Calculated properties

Within r2SCAN+rVV10, litharge-structured PbO(001) covered by W(110) is found to have an interfacial distance of 2.77 angstrom.
Within hybrid DFT (HSE06), W_Zn in orthorhombic ZnWO3F2 (Cmcm, orthorhombic) (remark: further charges may be stable) is found to have a charge-state transition level (4+/3+) referenced to the VBM of 2.70 eV, a charge-state transition level (4+/3+) under the CBM of 2.34 eV, a charge-state transition level (3+/2+) referenced to the VBM of 3.45 eV, a charge-state transition level (3+/2+) under the CBM of 1.59 eV, a charge-state transition level (2+/+) referenced to the VBM of 3.68 eV and a charge-state transition level (2+/+) under the CBM of 1.36 eV.